crystal  space group  system  theory  result
Ga4AsBi3  I-42m  -  r2SCAN  lowest optical phonon at the zone centre (negative if imaginary) 41.91 cm⁻¹
LiFe(AsO$_{4}$)(OH)  P$\bar{1}$  -  r2SCAN+U  energy above hull 0.0 meV/atom; density 3.87 g/cm³
niobium tin germanide (Nb$_{5}$SnGe$_{2}$)  Fmmm  neutral tin interstitial (Sn$_\text{i}$), 32-atom cell  r2SCAN+D3(BJ)-ATM  density of states within about 0.4 eV of the Fermi level 0.478 states/eV per atom
alpha-gallia  -  vacant gallium site (Vac$_\text{Ga}$), in the growth that favours it most  r2SCAN with HSE06 band edges  formation energy with Fermi level at valence band top (charge +3) 2.60 eV; formation energy with Fermi level at valence band top (charge +2) 3.04 eV; formation energy with Fermi level at valence band top (charge +1) 4.35 eV; formation energy with Fermi level at valence band top (charge -2) 9.24 eV; formation energy with Fermi level at valence band top (charge -3) 11.65 eV
Ca2MnAlO6  P21/c  -  r2SCAN+U  nearest neighbours (Al–O) 1.88 Å; nearest neighbours (Mn–O) 1.88 Å; nearest neighbours (Ca–O) 2.41 Å
lanthanum nickel germanide (La$_{6}$NiGe$_{2}$)  P$\bar{6}$2m  -  r2SCAN  formation energy -0.55 eV per atom
SrMgIn11  C2/m  -  r2SCAN  formation energy -0.13 eV per atom
C7H11N3O3  P-1  -  r2SCAN+rVV10  energy above hull 325 meV/atom; cohesive energy 4.48 eV/atom; density 1.47 g/cm³
Sr2BN2Br  R-3m  -  HSE06  calculated smallest direct gap 3.876 eV
tungsten oxide tetrafluoride  P$\bar{1}$  -  vdW-DF-cx  calculated least direct gap 4.49 eV
(010)-oriented double perovskite MgLa$_{2}$IrO$_{6}$ surface  -  5.6 Å film  MACE-MPA-0 (machine-learned potential)  surface energy 1.08 J/m²
Ti4CuGa5  P4/m  -  r2SCAN  colour CIELAB (L*) 76; colour CIELAB (a*) 1; colour CIELAB (b*) 2; colour CIELAB (C*) 2
palladium platinum arsenide (Pd$_{8}$PtAs$_{2}$)  C2/m  -  r2SCAN  field gradient Vzz (As) -4.40 ×10²¹ V/m²; field gradient's asymmetry (As) 0.60; quadrupole coupling size (As) 33.1 MHz; highest NQR line (As) 17.5 MHz
Sc$_{4}$Te$_{4}$Se  C2/m  -  r2SCAN+rVV10  volume 26.0 Å³ per atom
Mg$_{5}$Sn$_{2}$ intermetallic  Ibam  -  r2SCAN  field gradient Vzz (Sn) -4.21 ×10²¹ V/m²; field gradient's asymmetry (Sn) 0.70
YHf5  P-62m  -  r2SCAN  volume 23.6 Å³ per atom